Calculated properties

Calculations on demicheleite-(Cl) (BiSCl) (Pnma) with rev-vdW-DF2 yield a cell volume V of 308.3 Å³, a number of formula units Z of 4 and a volume per atom of 25.69 Å³.
With DFT-r2SCAN, we obtain for Zr2HfIn3 (P4/mmm) a cell volume V (6 atoms) of 130.4 Å³.
With DFT-r2SCAN, we obtain for monoclinic SrLaMnSbO6 (Pc) a cell volume V (Z = 2) of 264.0 Å³.
With rev-vdW-DF2, we obtain for monoclinic PtWS4 (C2/m) a cell volume V (12 atoms) of 226.4 Å³.